{"compound": "SnGe3O6", "space_group": "R3", "method": "r2SCAN", "unit cell volume (hexagonal axes) [Å³]": 436.8, "number of formula units Z": 3}
{"compound": "ordered MgTe0.75S0.25", "space_group": "I-42m", "method": "r2SCAN+rVV10", "unit cell volume [Å³]": 484.5, "number of atoms in the cell": 16}
{"compound": "In3Pt2PdMg3", "space_group": "P-62m", "method": "r2SCAN", "unit cell volume (Z = 1) [Å³]": 168.1, "volume per atom [Å³]": 18.68}
{"compound": "Nb3MoN3", "space_group": "Immm", "method": "r2SCAN+rVV10", "unit cell volume [Å³]": 161.6, "number of formula units Z": 2}
{"compound": "CdCaAg4N2I2", "space_group": "I4/mmm", "method": "PBE", "unit cell volume (Z = 2) [Å³]": 410.7}
{"compound": "Pb6CdMg5O12", "space_group": "I4mm", "method": "rVV10", "unit cell volume (Z = 2) [Å³]": 874.3, "volume per atom [Å³]": 18.21}
{"compound": "In3SiO6", "space_group": "Cmc21", "method": "r2SCAN", "unit cell volume [Å³]": 501.2, "number of atoms in the cell": 40}
{"compound": "NaMnO2", "space_group": "Cmc21", "method": "r2SCAN+U+rVV10", "unit cell volume [Å³]": 172.0, "number of atoms in the cell": 16}